First-principles data

crystal & space group & system & theory & ρ(300 K) [micro-ohm cm] & experiment \\
\hline
CsCl-type SrCd & - & - & r2SCAN & 19.6 & - \\
L12 ScGa3 & Pm-3m & - & r2SCAN & 12.6 & - \\
CuZn3 & P63/mmc & - & r2SCAN & 3.7 & - \\
hcp Zn & - & (0001)-plane biaxial strain: +2.4%, cell clamped out of plane & PBEsol & 7.7 & unstrained Zn (hcp, P63/mmc): resistivity 5.92 μΩ cm (293 K) \\
scandium tin boride Sc3SnB & Pm-3m, No. 221 & - & r2SCAN & 55.7 & - \\
lanthanum telluride LaTe & Fm-3m, No. 225 & using the InTe cell parameters & PBEsol & 17.0 & unstrained LaTe (NaCl type, Fm-3m): resistivity 50 μΩ cm \\
Nb2CP & P6_3/mmc, No. 194 & - & PBEsol & 15.5 & - \\
Cu-In compound CuIn & P6/mmm, No. 191 & - & PBEsol & 8.6 & - \\